Calculated properties

r²SCAN+U run on Sr3BiMn2Ti2O12 (C2/m) finished: compression modulus = 182 GPa
r²SCAN shifted to the HSE06 gap run on Na4Pu3SbS8 (R-3m) finished: computed absorption onset energy minus bandgap = 0.33 eV, threshold energy for direct absorption of 10 per micrometer = 3.01 eV, α_dir(589 nm) = 0.00 per μm, ideal solar conversion efficiency of a 0.5 micron thick PV cell without phonon-assisted absorption = 8.8 %
r²SCAN+rVV10 run on orthorhombic CsLuUS5 (Cmcm, #63) finished: electron effective mass = 19.00 m₀
r²SCAN run on YRuAl11 (C2/m) finished: unscreened Drude plasma energy = 5.06 eV, lowest principal unscreened plasma frequency = 4.08 eV, first (lowest) plasmon energy = 16.26 eV, −ε1/ε2 at 633 nm = 0.47, solar energy absorption of an opaque layer = 28 %, VLT (10 nm film) = 14 %
r²SCAN run on orthorhombic calcium zirconium trioxide (Pnma, #62) finished: compression modulus = 163 GPa; vs measured: bulk modulus = 154 GPa
r²SCAN run on orthorhombic Sr2BN2F (Pnma, #62) finished: one-dimensional root-mean-square displacement of strontium at 0 K = 4.2 pm, one-dimensional root-mean-square displacement of strontium at 300 K = 9.4 pm
r²SCAN run on orthorhombic Sc4GaS2 (Cmcm, #63) finished: elastic stiffness constant C11 = 150 GPa, elastic stiffness constant C12 = 73.5 GPa, elastic stiffness constant C13 = 46.0 GPa, elastic stiffness constant C22 = 131 GPa, elastic stiffness constant C23 = 67.6 GPa, elastic stiffness constant C33 = 160 GPa
r²SCAN run on monoclinic Mg8PdAu2 (C2/m, #12) finished: ⟨V_Bader⟩(Mg) = 7.6 Å^3, ⟨V_Bader⟩(Pd) = 52.2 Å^3, ⟨V_Bader⟩(Au) = 49.6 Å^3
r²SCAN with HSE06 band edges run on cubic Zn8TeSe7 (F-43m, #216), interstitial hydrogen (H_i), growth conditions most conducive to defect formation finished: ΔHf (EF = E_VBM + Eg/2) = 1.98 eV
r²SCAN with HSE06 band edges run on orthorhombic Sr7GeN6 (Pbcn, #60), interstitial hydrogen (H_i) finished: (-/+) defect level above the top of the valence band = 2.03 eV, (-/+) defect level below the bottom of the conduction band = 0.13 eV
PBEsol+DMFT at 600 K with a fixed double counting run on Ni23P6 (Fm-3m), double counting: fixed, bands: pbesol, kelvin: 600 finished: minimum of the magnetic-ion character at the VBM and at the CBM (DMFT, 0 if gapless or if the gap is set by a wide band) = 0.00 %
r²SCAN+rVV10 with HSE06 band edges run on IrGe4(10-11)/AlGaAs2(100) [zincblende (110)] (remark: this method failed a lab check: a barrier's change between two metals on one substrate) finished: ΦBn = 0.94 eV, ΦBp = 0.81 eV
r²SCAN+rVV10 run on amorphous Zr54Hf38Ba8 oxide (remark: a learned potential made the glass) finished: density = 6.91 g/cc
r²SCAN+U+rVV10 run on monoclinic Co5(TeO3)4Cl2 (C2/c, #15) finished: ⟨V_Bader⟩(Co) = 9.7 Å^3, ⟨V_Bader⟩(Te) = 19.8 Å^3, ⟨V_Bader⟩(Cl) = 28.5 Å^3, ⟨V_Bader⟩(O) = 13.0 Å^3
r²SCAN run on SrCa2Ga2 (P4/mbm) finished: bulk resistivity times mean free path along the axis where the product is largest = 40.9 ×10⁻¹⁶ Ω m²
r²SCAN run on orthorhombic TaIrAu (Imm2, #44) (remark: metallic, and in good metals electrons carry most of the heat) finished: ratio of bulk modulus to shear modulus = 2.47, longitudinal acoustic velocity = 4.42 km/s, transverse acoustic velocity = 2.27 km/s, average speed of sound = 2.54 km/s, T_Debye = 299 K, minimum lattice thermal conductivity κ_min = 0.78 W/m·K
r²SCAN+U+rVV10 run on orthorhombic Fe3Sb2O4Br4 (Cmce, #64) (remark: has imaginary modes; without LO-TO splitting) finished: top zone-centre optical mode = 746 1/cm
r²SCAN run on rhombohedral RbNi2S3 (R-3m, #166) finished: r2SCAN gap without SOC = 0.74 eV
HSE06 run on monoclinic MgNiGe2O6 (C2/c, #15) finished: magnitude of the largest Ni magnetic moment within atomic spheres = 1.73 μ_B
r²SCAN+rVV10 run on triclinic LiW2O4I2Br3 (P-1, #2) finished: volume = 23.3 Å³ per atom
PBEsol run on tetragonal AlMo7 (P4/mmm, #123) finished: density of states within about 0.2 eV of the Fermi energy = 0.743 states/eV per atom, arithmetic mean of the Voigt and Reuss shear moduli = 104.0 GPa, Young's modulus (Voigt–Reuss–Hill average) = 274.1 GPa, elastic tensor component C11 = 394.7 GPa, elastic tensor component C12 = 177.2 GPa, elastic tensor component C13 = 185.1 GPa
r²SCAN+rVV10 run on triclinic C14H14ClN (P-1, #2) finished: ratio of bulk modulus to shear modulus = 2.21, longitudinal acoustic velocity = 3.67 km/s, transverse acoustic velocity = 1.95 km/s, average speed of sound = 2.18 km/s, T_Debye = 312 K, minimum lattice thermal conductivity κ_min = 0.98 W/m·K
r²SCAN+U run on monoclinic manganese(III) orthophosphate (C2/c, #15), at 600 kelvin finished: median vg of heat-carrying phonons along the κ_max direction = 3.5 km/s, median τ of heat-carrying phonons along the κ_max direction = 4.0 ps
r²SCAN+rVV10 run on Fr2CuInCl6 (Fm-3m) finished: occupied Cl 3p band centre relative to the VBM = -3.30 eV
PBEsol run on monoclinic In5GaAs2Bi4 (C2, #5) finished: density of states within about 0.4 eV of the Fermi energy = 0.113 states/eV per atom
optB88-vdW run on hexagonal MgZnGe (P63/mmc, #194) finished: E_form = -0.06 eV/atom
r²SCAN run on tetragonal La3MgIn2 (P4/mmm, #123) finished: C_abs/V of a small sphere in water (400–700 nm) = 18 μm²/μm³, C_abs/V of a small sphere in water (700–1350 nm) = 4.5 μm²/μm³
rVV10 run on monoclinic PbCdSn2S4 (Pm, #6), 2D sheet, 2 layers thick (remark: doubtful: this method may have relaxed the cell to another structure than the given one) finished: energy of cleavage = 0.63 J/m^2
r²SCAN+U run on trigonal Ba2NiFe10Sn2O22 (P-3m1, #164) finished: Ni quadrupolar coupling magnitude = 3.09 MHz, highest zero-field quadrupole resonance frequency of the Ni nuclei = 1.55 MHz, electric field gradient (EFG) Vzz at tin nuclei = 1.27 ×10²¹ V/m², quadrupole asymmetry parameter for tin = 0.00
r²SCAN run on monoclinic Na3Tl2RuO6 (C2/m, #12) finished: N(EF) with SOC = 0.21 per eV per atom
r²SCAN run on ScZrTa2C4 (I4/mmm) finished: elastic stiffness constant C11 = 562 GPa, elastic stiffness constant C12 = 125 GPa, elastic stiffness constant C13 = 116 GPa, elastic stiffness constant C33 = 599 GPa, elastic stiffness constant C44 = 201 GPa, elastic stiffness constant C66 = 191 GPa
HSE12 run on wurtzite indium monoantimonide (P63mc, #186) finished: computed minimum direct band gap = 0.626 eV; vs measured: InSb (cubic, F-43m): band gap = 0.18 eV (300 K)